When FeCoZnGe (I-4m2) is calculated with r2SCAN, the conventional cell volume is 96.32 Å³ and the number of formula units Z is 2.